{"compound": "intermetallic Ca2Pt3AuSn4", "space_group": "P-4m2", "method": "r2SCAN", "N(EF) including spin-orbit coupling [per eV per atom]": 0.38}
{"compound": "vanadium platinum carbide (V3PtC)", "space_group": "Pm-3m", "method": "r2SCAN", "shear modulus μ [GPa]": 140, "elastic modulus [GPa]": 348, "Poisson's ratio (μ)": 0.24, "crystallographic density Dx [g/cc]": 9.60, "B [GPa]": 225, "universal elastic anisotropy index": 0.19}